r²SCAN gives Nb6 Pt1 Sn1 [Pm-3, #200] an electronic density of states at the Fermi level N(EF) of 1.33 per eV per atom.
r²SCAN gives Rh1 Zr4 [I4/m, #87] an electronic density of states at the Fermi level N(EF) of 1.03 per eV per atom.